Simulation summary

Cu₅(NH₃)₄(CN)₆ (space group P2₁/c)
functional: r2SCAN+rVV10
energy above hull: 170 meV/atom
cohesive energy: 4.36 eV/atom
density: 2.62 g/cm³

PbSe2O5 (space group P21/c)
functional: DFT (r2SCAN)
energy above hull: 0.0 meV/atom
cohesive energy: 3.74 eV/atom
density: 5.74 g/cm³
formation energy with spin-orbit coupling: -0.936 eV/atom
measured: PbSe2O5 (monoclinic): density 5.93 g/cm³ (X-ray diffraction)

KEu(SeO4)2 (space group P-1)
functional: DFT (r2SCAN)
energy above hull: 0.0 meV/atom
cohesive energy: 4.12 eV/atom
density: 4.46 g/cm³

K₂Sn(BO₃)₂ (space group R-3m)
functional: DFT (r2SCAN)
energy above hull: 5 meV/atom
cohesive energy: 5.43 eV/atom
density: 3.80 g/cm³
formation energy with spin-orbit coupling: -2.297 eV/atom

BaSi₂TeO₈ (space group C2/m)
functional: DFT (r2SCAN)
energy above hull: 68 meV/atom
cohesive energy: 5.45 eV/atom
density: 4.40 g/cm³
formation energy with spin-orbit coupling: -2.410 eV/atom

Cu₃ZnMn₄O₁₂ (space group Im-3)
functional: r2SCAN+U
energy above hull: 83 meV/atom
density: 6.03 g/cm³

CsLi2YI6 (space group P1)
functional: r2SCAN+rVV10
energy above hull: 53 meV/atom
cohesive energy: 3.23 eV/atom
density: 3.93 g/cm³
formation energy with spin-orbit coupling: -1.501 eV/atom

RbAgI2 (space group Cmcm)
functional: r2SCAN+rVV10
energy above hull: 23 meV/atom
cohesive energy: 2.71 eV/atom
density: 4.67 g/cm³
formation energy with spin-orbit coupling: -0.967 eV/atom

ZnSn₂Se₄ (space group C2)
functional: r2SCAN+rVV10
energy above hull: 112 meV/atom
cohesive energy: 3.23 eV/atom
density: 5.14 g/cm³
formation energy with spin-orbit coupling: -0.447 eV/atom

Ag₄MgF₆ (space group P4/mnc)
functional: DFT (r2SCAN)
energy above hull: 75 meV/atom
cohesive energy: 3.50 eV/atom
density: 6.20 g/cm³

Li₂Sr₂Nb₄O₁₃ (space group I4/mmm)
functional: DFT (r2SCAN)
energy above hull: 24 meV/atom
cohesive energy: 6.30 eV/atom
density: 4.82 g/cm³

BaLuSi₄N₇ (space group P6₃mc)
functional: DFT (r2SCAN)
energy above hull: 0.0 meV/atom
cohesive energy: 6.00 eV/atom
density: 5.65 g/cm³

PmTb₃S₆ (space group P2₁/m)
functional: DFT (r2SCAN)
remark: 4f levels left out
energy above hull: 0.0 meV/atom
density: 5.67 g/cm³

Sn5Te4S (space group R3m)
functional: r2SCAN+rVV10
energy above hull: 29 meV/atom
cohesive energy: 3.34 eV/atom
density: 6.27 g/cm³
formation energy with spin-orbit coupling: -0.289 eV/atom

Cs₂TiNb₆O₁₈ (space group P-3m1)
functional: DFT (r2SCAN)
energy above hull: 0.0 meV/atom
cohesive energy: 6.48 eV/atom
density: 4.73 g/cm³
measured: density 4.78 g/cm³ (powder)

VP₂O₇ (space group C2/c)
functional: r2SCAN+U
energy above hull: 20 meV/atom
density: 3.09 g/cm³

ScNbIr2Bi2 (space group Pmn21)
functional: DFT (r2SCAN)
energy above hull: 24 meV/atom
cohesive energy: 5.47 eV/atom
density: 12.06 g/cm³
formation energy with spin-orbit coupling: -0.522 eV/atom

KNaNdTaO₅ (space group P4/nmm)
functional: DFT (r2SCAN)
remark: 4f levels left out
energy above hull: 0.0 meV/atom
density: 5.71 g/cm³
formation energy with spin-orbit coupling: -2.958 eV/atom

K₂NpF₆ (space group Immm)
functional: DFT (r2SCAN)
energy above hull: 0.0 meV/atom
cohesive energy: 4.92 eV/atom
density: 4.68 g/cm³
formation energy with spin-orbit coupling: -3.659 eV/atom

CsTcHCl6 (space group Cm)
functional: r2SCAN+rVV10
energy above hull: 49 meV/atom
cohesive energy: 3.24 eV/atom
density: 2.96 g/cm³

C₁₀H₁₈BF₃NO₃PS (space group P-1)
functional: r2SCAN+rVV10
energy above hull: 293 meV/atom
cohesive energy: 4.38 eV/atom
density: 1.53 g/cm³

Rb8Bi2Se (space group Immm)
functional: r2SCAN+rVV10
energy above hull: 17 meV/atom
cohesive energy: 1.99 eV/atom
density: 4.02 g/cm³
formation energy with spin-orbit coupling: -0.669 eV/atom

CuAlBr₃Cl (space group P1)
functional: r2SCAN+rVV10
energy above hull: 14 meV/atom
cohesive energy: 3.35 eV/atom
density: 3.78 g/cm³

Tl₂Ge₃Br₈ (space group C2/m)
functional: r2SCAN+rVV10
energy above hull: 55 meV/atom
cohesive energy: 2.86 eV/atom
density: 4.87 g/cm³
formation energy with spin-orbit coupling: -0.623 eV/atom